DFT results

When SrCaF4 (space group P4/mmm) is calculated with r2SCAN, the elastic tensor component C11 is 130 GPa, the elastic tensor component C12 is 61.6 GPa, the elastic tensor component C13 is 48.9 GPa, the elastic tensor component C33 is 151 GPa, the elastic tensor component C44 is 31.8 GPa and the elastic tensor component C66 is 49.0 GPa.

When Zr3NiIr2In2Al (space group #38) is calculated with r2SCAN, the average QTAIM charge of Zr is 1.64 e, the average QTAIM charge of Ni is -1.61 e, the average QTAIM charge of Ir is -2.30 e, the average QTAIM charge of In is -0.10 e and the average QTAIM charge of Al is 1.50 e.

When ScMn2C2 (space group #70) is calculated with r2SCAN, the bulk modulus B is 205 GPa.

We ran r2SCAN on Ti2ON2 (space group #1) and found that its formation energy relative to the convex hull is 62 meV per atom, its cohesion energy is 6.49 eV per atom and its D_calc is 4.42 g/cm3.

We ran r2SCAN+rVV10 on AlCrS3 (space group #36) (absolute temperature 600 K) and found that its heat-carrier mean free path (median) is 58 nm, its median v_g (heat carriers) is 3.4 km s⁻¹ and its median lifetime of heat-carrying phonons is 15 ps.

We ran LDA on BaBiAs (space group #11) (remark: doubtful) and found that its mean density of states in a window of roughly ±0.2 eV centred on E_F is 0.377 states/eV per atom.

We ran r2SCAN on Zr3Cu4P2 (space group #189) and found that its reflectance at 450 nm is 49 %, its reflectance at 550 nm is 48 %, its reflectance at 633 nm is 50 % and its reflectance at 650 nm is 51 %.

We ran r2SCAN on HfTiAl (space group #164) and found that its maximum local magnetic moment is 1.29 Bohr magnetons, its μ_0M_s is 0.17 T, its magnitude of the spin polarization at the Fermi level is 4 % and its E(lowest non-FM order) − E(FM) is 33 meV per magnetic atom.